- AlB3N4 (P-43m, No. 215): TPSS cell volume V (8 atoms) 56.50 Å³
- Mg2Mn2CrO8 (C2/m, No. 12): r²SCAN+U unit cell volume 283.9 Å³, number of atoms in the cell 26, volume per atom 10.92 Å³
- cubic perovskite SrFeO3: DFT-PBEsol cell volume (Z = 1) 54.66 Å³
- Mg2Te (I-4m2, No. 119): r²SCAN+rVV10 unit cell volume (Z = 2) 241.7 Å³